DFT results

r2SCAN shifted to the HSE06 gap + SOC run on BrF2ISr2 [P4mm] finished: n∞ = 1.82, high-frequency dielectric constant ε∞ = 3.32, index of refraction at 589 nm = 1.86, birefringence in the long-wavelength limit = 0.037, birefringence Δn at 589 nm = 0.040, Abbe number = 36
r2SCAN+U shifted to the HSE06 gap run on Ni5O8 [R-3m] finished: n∞ = 2.72, high-frequency dielectric constant ε∞ = 7.39, index of refraction at 589 nm = 3.14, birefringence in the long-wavelength limit = 0.392, birefringence Δn at 589 nm = 0.542, direct absorption onset at α = 1 μm⁻¹ = 2.30 eV
r2SCAN+U shifted to the HSE06 gap run on B2Ba2MnO6 [C2/m] finished: n∞ = 1.82, high-frequency dielectric constant ε∞ = 3.30, index of refraction at 589 nm = 1.84, birefringence in the long-wavelength limit = 0.079, birefringence Δn at 589 nm = 0.083, Abbe number = 52
r2SCAN shifted to the HSE06 gap run on F8Hg2PdTl [P-1] finished: n∞ = 1.84, high-frequency dielectric constant ε∞ = 3.40, index of refraction at 589 nm = 1.92, birefringence in the long-wavelength limit = 0.143, birefringence Δn at 589 nm = 0.149, direct absorption onset at α = 1 μm⁻¹ = 2.50 eV
r2SCAN+rVV10 shifted to the HSE06 gap run on CeCsTe3Zn [Cmcm] finished: n∞ = 2.35, high-frequency dielectric constant ε∞ = 5.51, index of refraction at 589 nm = 2.49, birefringence in the long-wavelength limit = 0.134, birefringence Δn at 589 nm = 0.176, direct absorption onset at α = 1 μm⁻¹ = 3.27 eV
r2SCAN shifted to the HSE06 gap run on NaLiH2 [R-3m] finished: n∞ = 1.74, high-frequency dielectric constant ε∞ = 3.04, index of refraction at 589 nm = 1.80, birefringence in the long-wavelength limit = 0.014, birefringence Δn at 589 nm = 0.017, Abbe number = 20
r2SCAN shifted to the HSE06 gap run on tetragonal MoO6Sr2Zn finished: n∞ = 2.21, high-frequency dielectric constant ε∞ = 4.89, index of refraction at 589 nm = 2.31, birefringence in the long-wavelength limit = 0.003, birefringence Δn at 589 nm = 0.009, Abbe number = 17
r2SCAN+U+rVV10 shifted to the HSE06 gap run on Cl5K2OW [I4mm] finished: n∞ = 1.88, high-frequency dielectric constant ε∞ = 3.53, index of refraction at 589 nm = 1.95, birefringence in the long-wavelength limit = 0.037, birefringence Δn at 589 nm = 0.041, Abbe number = 15
r2SCAN+rVV10 shifted to the HSE06 gap run on NH4CuPO4·H2O [Pmn21] finished: n∞ = 1.64, high-frequency dielectric constant ε∞ = 2.68, index of refraction at 589 nm = 1.67, birefringence in the long-wavelength limit = 0.064, birefringence Δn at 589 nm = 0.106, Abbe number = 19
r2SCAN+rVV10 shifted to the HSE06 gap run on Li4MnSn2Se7 [Cc] finished: n∞ = 2.32, high-frequency dielectric constant ε∞ = 5.40, index of refraction at 589 nm = 2.52, birefringence in the long-wavelength limit = 0.011, birefringence Δn at 589 nm = 0.034, direct absorption onset at α = 1 μm⁻¹ = 2.53 eV
r2SCAN+rVV10 shifted to the HSE06 gap run on CrPaTe4 [C2/m] finished: n∞ = 3.38, high-frequency dielectric constant ε∞ = 11.4, index of refraction at 589 nm = 4.00, birefringence in the long-wavelength limit = 0.557, birefringence Δn at 589 nm = 0.898, direct absorption onset at α = 1 μm⁻¹ = 1.47 eV
r2SCAN+U+rVV10 shifted to the HSE06 gap run on Na2VCl5 [C2/m] finished: n∞ = 1.72, high-frequency dielectric constant ε∞ = 2.96, index of refraction at 589 nm = 1.76, birefringence in the long-wavelength limit = 0.096, birefringence Δn at 589 nm = 0.117, Abbe number = 22
r2SCAN shifted to the HSE06 gap run on Li3PuSc2Se6 [C2/m] finished: n∞ = 2.53, high-frequency dielectric constant ε∞ = 6.39, index of refraction at 589 nm = 2.76, birefringence in the long-wavelength limit = 0.205, birefringence Δn at 589 nm = 0.331, direct absorption onset at α = 1 μm⁻¹ = 2.28 eV
r2SCAN shifted to the HSE06 gap run on pyrochlore O7Pb2Rh2 finished: n∞ = 3.93, high-frequency dielectric constant ε∞ = 15.5, index of refraction at 589 nm = 4.42, direct absorption onset at α = 1 μm⁻¹ = 1.42 eV, computed onset energy in excess of the band gap Eg = 0.28 eV, direct absorption onset at α = 10 μm⁻¹ = 1.53 eV
r2SCAN shifted to the HSE06 gap run on BaSc2S4 [Cmcm] finished: n∞ = 2.52, high-frequency dielectric constant ε∞ = 6.37, index of refraction at 589 nm = 2.74, birefringence in the long-wavelength limit = 0.080, birefringence Δn at 589 nm = 0.104, direct absorption onset at α = 1 μm⁻¹ = 2.46 eV
r2SCAN+rVV10 shifted to the HSE06 gap run on Cs2CdPH [P21/m] finished: n∞ = 2.31, high-frequency dielectric constant ε∞ = 5.33, index of refraction at 589 nm = 2.67, birefringence in the long-wavelength limit = 0.368, birefringence Δn at 589 nm = 0.684, direct absorption onset at α = 1 μm⁻¹ = 2.37 eV
r2SCAN+U shifted to the HSE06 gap run on Ba3MnO9Sb2 [C2/c] finished: n∞ = 1.96, high-frequency dielectric constant ε∞ = 3.84, index of refraction at 589 nm = 2.00, birefringence in the long-wavelength limit = 0.013, birefringence Δn at 589 nm = 0.015, Abbe number = 30